Simulation summary

W7Te12S14 (space group P3) was studied in HSE, where its computed energy band gap equals 1.1 eV. ZnTi5Nb6O26 (space group P2/m) was studied in HSE, where its computed energy band gap equals 3.8 eV. Within r2SCAN+rVV10, NaTlIBr (space group R3m) is found to have a computed energy band gap of 2.9 eV. BaYAgSe3 (space group Cmcm) was studied in HSE, where its computed energy band gap equals 2.1 eV. HfWMn2 (space group Fm-3m) was studied in r²SCAN, where its computed energy band gap equals 0.0 eV. Pb3SnTe4 (space group C2/m) (+1% biaxial strain in the (001) plane, other dimensions held) was studied in HSE, where its computed energy band gap equals 0.9 eV. Within HSE, C7H6AgF3N4O3S (space group P21) is found to have a computed energy band gap of 4.7 eV. Within HSE, BiTeSe (space group C2/m) is found to have a computed energy band gap of 1.1 eV. Within GW (G0W0 from HSE06), TiSe3 (titanium triselenide) (space group P21/m) is found to have a computed energy band gap of 0.7 eV. Within HSE, zircon-type scandium arsenate is found to have a computed energy band gap of 6.1 eV. Within BEEF-vdW, BaScCoO6 (space group P312) is found to have a computed energy band gap of 0.0 eV. Sc6GeTe3S2 (space group C2) was studied in HISS, where its computed energy band gap equals 0.0 eV.